crystal & space group & method & result \\
\hline
VAlB & Cmcm, no. 63 & r2SCAN meta-GGA & electric field gradient V$_{zz}$ at V -1.73 ×10²¹ V/m²; asymmetry parameter η of the V EFG tensor 0.10; V quadrupolar coupling magnitude 2.17 MHz; frequency of the uppermost V NQR line 0.465 MHz; electric field gradient V$_{zz}$ at Al -0.95 ×10²¹ V/m²; asymmetry parameter η of the Al EFG tensor 0.05 \\
ScRuZn$_{2}$ & I4/mmm, no. 139 & r2SCAN meta-GGA & electric field gradient V$_{zz}$ at Sc 4.02 ×10²¹ V/m²; asymmetry parameter η of the Sc EFG tensor 0.00; Sc quadrupolar coupling magnitude 21.4 MHz; frequency of the uppermost Sc NQR line 4.58 MHz; electric field gradient V$_{zz}$ at Ru -10.3 ×10²¹ V/m²; asymmetry parameter η of the Ru EFG tensor 0.00 \\
orthorhombic Lu$_{2}$Mo$_{3}$O$_{12}$ & - & r2SCAN meta-GGA & electric field gradient V$_{zz}$ at Lu 3.30 ×10²¹ V/m²; asymmetry parameter η of the Lu EFG tensor 0.30; Lu quadrupolar coupling magnitude 278 MHz; frequency of the uppermost Lu NQR line 59.1 MHz \\
Y$_{5}$CoGa$_{2}$ & Pbam, no. 55 & r2SCAN meta-GGA & electric field gradient V$_{zz}$ at Co 3.63 ×10²¹ V/m²; asymmetry parameter η of the Co EFG tensor 0.75; Co quadrupolar coupling magnitude 36.9 MHz; frequency of the uppermost Co NQR line 7.42 MHz; electric field gradient V$_{zz}$ at Ga 7.80 ×10²¹ V/m²; asymmetry parameter η of the Ga EFG tensor 0.00 \\
MnCrO$_{4}$ & Cmcm, no. 63 & r2SCAN+U & electric field gradient V$_{zz}$ at Mn 1.87 ×10²¹ V/m²; asymmetry parameter η of the Mn EFG tensor 0.48; Mn quadrupolar coupling magnitude 14.9 MHz; frequency of the uppermost Mn NQR line 4.29 MHz; electric field gradient V$_{zz}$ at Cr -0.91 ×10²¹ V/m²; asymmetry parameter η of the Cr EFG tensor 0.06 \\
Y6AgGe2 & P-62m & r2SCAN meta-GGA & electric field gradient V$_{zz}$ at Ag 8.25 ×10²¹ V/m²; asymmetry parameter η of the Ag EFG tensor 0.00; electric field gradient V$_{zz}$ at Ge 3.88 ×10²¹ V/m²; asymmetry parameter η of the Ge EFG tensor 0.00; Ge quadrupolar coupling magnitude 18.4 MHz; frequency of the uppermost Ge NQR line 3.06 MHz \\
MgNi6As3P & P-6m2 & r2SCAN meta-GGA & electric field gradient V$_{zz}$ at Mg -0.56 ×10²¹ V/m²; asymmetry parameter η of the Mg EFG tensor 0.00; Mg quadrupolar coupling magnitude 2.69 MHz; frequency of the uppermost Mg NQR line 0.807 MHz; electric field gradient V$_{zz}$ at As -3.73 ×10²¹ V/m²; asymmetry parameter η of the As EFG tensor 0.98 \\
RbCdAsCl$_{6}$ & P312, no. 149 & r2SCAN+rVV10 & electric field gradient V$_{zz}$ at As 0.049 ×10²¹ V/m²; asymmetry parameter η of the As EFG tensor 0.00; As quadrupolar coupling magnitude 0.367 MHz; frequency of the uppermost As NQR line 0.183 MHz; electric field gradient V$_{zz}$ at Cl 11.1 ×10²¹ V/m²; asymmetry parameter η of the Cl EFG tensor 0.89 \\
CeRhH & Cmc2$_{1}$, no. 36 & r2SCAN meta-GGA & electric field gradient V$_{zz}$ at Rh -21.5 ×10²¹ V/m²; asymmetry parameter η of the Rh EFG tensor 0.53; electric field gradient V$_{zz}$ at H 0.93 ×10²¹ V/m²; asymmetry parameter η of the H EFG tensor 0.05; H quadrupolar coupling magnitude 0.064 MHz; frequency of the uppermost H NQR line 0.049 MHz \\
LaCo$_{2}$Ge$_{2}$ & P4/nmm, no. 129 & r2SCAN meta-GGA & electric field gradient V$_{zz}$ at La 3.65 ×10²¹ V/m²; asymmetry parameter η of the La EFG tensor 0.04; La quadrupolar coupling magnitude 18.2 MHz; frequency of the uppermost La NQR line 3.89 MHz \\
CaThBr6 & Pmma & r2SCAN+rVV10 & electric field gradient V$_{zz}$ at Ca -1.26 ×10²¹ V/m²; asymmetry parameter η of the Ca EFG tensor 0.29; Ca quadrupolar coupling magnitude 1.24 MHz; frequency of the uppermost Ca NQR line 0.264 MHz; electric field gradient V$_{zz}$ at Th 19.7 ×10²¹ V/m²; asymmetry parameter η of the Th EFG tensor 0.37 \\
Y2Pd4GaSn3 & P-4m2 & r2SCAN meta-GGA & electric field gradient V$_{zz}$ at Y 2.79 ×10²¹ V/m²; asymmetry parameter η of the Y EFG tensor 0.24; electric field gradient V$_{zz}$ at Ga -3.78 ×10²¹ V/m²; asymmetry parameter η of the Ga EFG tensor 0.00; Ga quadrupolar coupling magnitude 15.6 MHz; frequency of the uppermost Ga NQR line 7.81 MHz \\
Ag$_{4}$(SO$_{4}$)Te & P2$_{1}$3, no. 198 & r2SCAN meta-GGA & electric field gradient V$_{zz}$ at Te -13.7 ×10²¹ V/m²; asymmetry parameter η of the Te EFG tensor 0.00; electric field gradient V$_{zz}$ at S -0.85 ×10²¹ V/m²; asymmetry parameter η of the S EFG tensor 0.00; S quadrupolar coupling magnitude 1.43 MHz; frequency of the uppermost S NQR line 0.714 MHz \\
Ag4Ni2F9 & C2/c & r2SCAN+U & electric field gradient V$_{zz}$ at Ni 0.52 ×10²¹ V/m²; asymmetry parameter η of the Ni EFG tensor 0.46; Ni quadrupolar coupling magnitude 2.05 MHz; frequency of the uppermost Ni NQR line 1.06 MHz \\
Fr2K5O2Cl3 & I4/mmm & r2SCAN+rVV10 & electric field gradient V$_{zz}$ at Fr -22.7 ×10²¹ V/m²; asymmetry parameter η of the Fr EFG tensor 0.00; electric field gradient V$_{zz}$ at O 0.33 ×10²¹ V/m²; asymmetry parameter η of the O EFG tensor 0.00; O quadrupolar coupling magnitude 0.204 MHz; frequency of the uppermost O NQR line 0.061 MHz \\
Mg$_{2}$Pd$_{2}$In & Fdd2, no. 43 & r2SCAN meta-GGA & electric field gradient V$_{zz}$ at Mg 0.83 ×10²¹ V/m²; asymmetry parameter η of the Mg EFG tensor 0.36; Mg quadrupolar coupling magnitude 3.99 MHz; frequency of the uppermost Mg NQR line 1.17 MHz; electric field gradient V$_{zz}$ at Pd -9.65 ×10²¹ V/m²; asymmetry parameter η of the Pd EFG tensor 0.24 \\
C$_{17}$H$_{9}$ClO$_{3}$ & P$\bar{1}$, no. 2 & r2SCAN+rVV10 & electric field gradient V$_{zz}$ at Cl 35.8 ×10²¹ V/m²; asymmetry parameter η of the Cl EFG tensor 0.18; Cl quadrupolar coupling magnitude 70.6 MHz; frequency of the uppermost Cl NQR line 35.5 MHz \\
Cs$_{2}$CuPS$_{4}$ & Fddd, no. 70 & r2SCAN+rVV10 & electric field gradient V$_{zz}$ at Cs 10.1 ×10²¹ V/m²; asymmetry parameter η of the Cs EFG tensor 0.58; Cs quadrupolar coupling magnitude 0.837 MHz; frequency of the uppermost Cs NQR line 0.173 MHz; electric field gradient V$_{zz}$ at Cu -0.82 ×10²¹ V/m²; asymmetry parameter η of the Cu EFG tensor 0.03 \\
CrIr$_{5}$ & P$\bar{6}$2m, no. 189 & r2SCAN meta-GGA & electric field gradient V$_{zz}$ at Cr 0.54 ×10²¹ V/m²; asymmetry parameter η of the Cr EFG tensor 0.34; Cr quadrupolar coupling magnitude 1.98 MHz; frequency of the uppermost Cr NQR line 1.01 MHz \\
CaInMo$_{2}$O$_{8}$ & I$\bar{4}$, no. 82 & r2SCAN+U & electric field gradient V$_{zz}$ at Ca -0.66 ×10²¹ V/m²; asymmetry parameter η of the Ca EFG tensor 0.01; Ca quadrupolar coupling magnitude 0.651 MHz; frequency of the uppermost Ca NQR line 0.140 MHz; electric field gradient V$_{zz}$ at In 6.98 ×10²¹ V/m²; asymmetry parameter η of the In EFG tensor 0.01 \\
SrLaMn2O6 & I-42m & r2SCAN+U & electric field gradient V$_{zz}$ at Sr -2.81 ×10²¹ V/m²; asymmetry parameter η of the Sr EFG tensor 0.00; Sr quadrupolar coupling magnitude 20.7 MHz; frequency of the uppermost Sr NQR line 3.45 MHz; electric field gradient V$_{zz}$ at La -7.48 ×10²¹ V/m²; asymmetry parameter η of the La EFG tensor 0.00 \\
BaCo$_{2}$N$_{2}$ & I4/mcm, no. 140 & r2SCAN meta-GGA & electric field gradient V$_{zz}$ at Ba -5.69 ×10²¹ V/m²; asymmetry parameter η of the Ba EFG tensor 0.12; Ba quadrupolar coupling magnitude 32.5 MHz; frequency of the uppermost Ba NQR line 16.3 MHz; electric field gradient V$_{zz}$ at Co -3.53 ×10²¹ V/m²; asymmetry parameter η of the Co EFG tensor 0.39 \\
FePd2Cu2 & C2/m & r2SCAN meta-GGA & electric field gradient V$_{zz}$ at Cu -1.03 ×10²¹ V/m²; asymmetry parameter η of the Cu EFG tensor 0.79; Cu quadrupolar coupling magnitude 5.46 MHz; frequency of the uppermost Cu NQR line 3.00 MHz \\
Ag$_{5}$Zn$_{2}$Al$_{2}$ & P$\bar{1}$, no. 2 & r2SCAN meta-GGA & electric field gradient V$_{zz}$ at Zn 3.80 ×10²¹ V/m²; asymmetry parameter η of the Zn EFG tensor 0.38; Zn quadrupolar coupling magnitude 11.2 MHz; frequency of the uppermost Zn NQR line 3.28 MHz; electric field gradient V$_{zz}$ at Al -1.05 ×10²¹ V/m²; asymmetry parameter η of the Al EFG tensor 0.43 \\